Simulation summary

Q: What does r2SCAN+D3(BJ) give for Pt₂S₃ (space group R3̄m, #166) (at 4.5 gigapascals)?
A: The average DOS within approximately ±0.2 eV of the Fermi level is 0.223 states/eV per atom.

Q: What does r²SCAN give for Cr₃Co₄ (space group I4/mmm, #139)?
A: The average DOS within approximately ±0.2 eV of the Fermi level is 1.074 states/eV per atom, the DOS spin polarization near EF is 18.93 % and the largest atomic spin magnetic moment is 1.892 Bohr magnetons.

Q: What does r²SCAN give for CaVCrB₆ (space group Imm2, #44) (+0.8% (001) biaxial strain)?
A: The average DOS within approximately ±0.2 eV of the Fermi level is 0.384 states/eV per atom, the strain energy is 1.653 meV/atom and the ⟨σ∥⟩ (tension positive) is 3.445 GPa.

Task: estimate the PBEsol result for Ta₂MoN₃(101̄1) (space group P6̄2m, #189) (film 9.7 angstroms in thickness).
Answer: average DOS within approximately ±0.2 eV of the Fermi level 0.360 states/eV per atom

Task: estimate the PBEsol result for AgAu₅Cd₂ (space group I4/mmm, #139) (with the lattice vectors of AgAu₅In₂).
Answer: average DOS within approximately ±0.2 eV of the Fermi level 0.306 states/eV per atom

Task: estimate the rev-vdW-DF2 result for TaAl₂ (space group P6₄22, #181).
Answer: average DOS within approximately ±0.2 eV of the Fermi level 0.669 states/eV per atom

Task: estimate the optB88-vdW+SOC result for V₃PtN (space group Pm3̄m, #221).
Answer: average DOS within approximately ±0.2 eV of the Fermi level 0.955 states/eV per atom

Task: estimate the optPBE-vdW result for a 2D sheet of Hf₂Ti₂Se₅Te₃ (space group Pm, #6) (layer count 1).
Answer: average DOS within approximately ±0.2 eV of the Fermi level 0.342 states/eV per atom